Computed values

* ScSbSe3 (Pnma): LDA unit cell volume (Z = 4) 456.2 Å³
* LaAg3Zn2 (P6/mmm, #191): BEEF-vdW unit cell volume (Z = 1) 127.3 Å³
* BaNi2As2 (P-3m1, #164): r2SCAN unit cell volume (Z = 1) 102.8 Å³, volume per atom 20.56 Å³
* K2HfAs6O12 (P21/c, #14): r2SCAN unit cell volume (42 atoms) 816.5 Å³
* SrCaMgGa7 (P-4m2, #115): PBEsol cell volume V (Z = 2) 416.0 Å³
* KTlWF6 (P-31c, #163): r2SCAN+U volume of the conventional unit cell (18 atoms) 351.9 Å³
* LiPrGe (P4/nmm, #129): r2SCAN volume of the unit cell 133.9 Å³, number of atoms in the cell 6
* SnSiO4 (I41/amd): PBE conventional cell volume 263.9 Å³, number of formula units Z 4